Tl5Hg2I4Br5 [I4/mcm]; r²SCAN+rVV10; conventional cell volume (Z = 4) 2204 Å³
Ta6Ga5 [P63/mmc]; r2SCAN meta-GGA; conventional cell volume (22 atoms) 371.8 Å³; volume per atom 16.90 Å³